First-principles data

DFT-r2SCAN predicts that MnTi4S8 [C2/m, monoclinic] has an energy above hull (E_hull) of 0.0 meV atom⁻¹, a crystal binding energy relative to isolated atoms of 5.02 eV per atom, an electronic density of states at the Fermi level N(E_F) of 0.35 per eV per atom, a band-structure Sommerfeld coefficient γ_band of 10.7 mJ/(mol K²) and a density of 3.44 g/cm³.
DFT-r2SCAN predicts that HfTi2Ni3PdAs4 [Pm] has an energy above hull (E_hull) of 27 meV atom⁻¹, a crystal binding energy relative to isolated atoms of 4.87 eV per atom, an electronic density of states at the Fermi level N(E_F) of 0.18 per eV per atom, a band-structure Sommerfeld coefficient γ_band of 4.7 mJ/(mol K²), a density of 8.39 g/cm³ and a spin-orbit-corrected formation energy per atom of -0.758 eV per atom.